{"formula": "KMnCrCl6", "sg": "#146", "xc": "PBE", "unit cell volume (hexagonal axes, Z = 3) [Å³]": 676.1}
{"formula": "KMg2Cd2Sb3", "sg": "#166", "xc": "HISS", "unit cell volume (hexagonal axes, Z = 3) [Å³]": 738.6}
{"formula": "HgZn4S2Te3", "sg": "#8", "xc": "CHGNet 0.3.0+D3(BJ) (machine-learned potential)", "unit cell volume [Å³]": 514.6, "number of atoms in the cell": 20}
{"formula": "cubic ReO3", "sg": "Pm-3m", "xc": "PBEsol", "unit cell volume (Z = 1) [Å³]": 52.61, "volume per atom [Å³]": 13.15}
{"formula": "KAc5Se8", "sg": "I-4", "xc": "r2SCAN+rVV10", "unit cell volume [Å³]": 827.7, "number of formula units Z": 2}
{"formula": "BaNiO3", "sg": "#186", "xc": "optB88-vdW", "remark": "doubtful", "unit cell volume (10 atoms) [Å³]": 133.6}
{"formula": "BiGaN2", "sg": "#156", "xc": "PBEsol", "unit cell volume [Å³]": 63.52, "number of atoms in the cell": 4}
{"formula": "TmPt3", "sg": "Pm-3m", "xc": "LDA", "unit cell volume [Å³]": 63.80, "number of formula units Z": 1}
{"formula": "MoCrB2", "sg": "#109", "xc": "LDA", "unit cell volume [Å³]": 144.5, "number of formula units Z": 4}
{"formula": "cubic perovskite CaSnO3", "sg": "#221", "xc": "PBEsol", "unit cell volume (Z = 1) [Å³]": 64.93}
{"formula": "Sc2N", "sg": "#166", "xc": "HSEsol", "unit cell volume (hexagonal axes, 9 atoms) [Å³]": 139.4, "volume per atom [Å³]": 15.49}
{"formula": "Nb2V3Ni", "sg": "#166", "xc": "r2SCAN", "unit cell volume (hexagonal axes, Z = 3) [Å³]": 260.5, "volume per atom [Å³]": 14.47}
{"formula": "Ag3CuAl8", "sg": "#21", "xc": "MACE-MPA-0 (machine-learned potential)", "unit cell volume [Å³]": 412.2, "number of atoms in the cell": 24}
{"formula": "ScAl2N3", "sg": "#8", "xc": "LDA", "unit cell volume [Å³]": 271.8, "number of formula units Z": 4}
{"formula": "B3As2Sb", "sg": "#156", "xc": "r2SCAN", "unit cell volume [Å³]": 91.18, "number of atoms in the cell": 6, "volume per atom [Å³]": 15.20}
{"formula": "BaTaO3", "sg": "#221", "xc": "PBE", "unit cell volume (Z = 1) [Å³]": 70.29}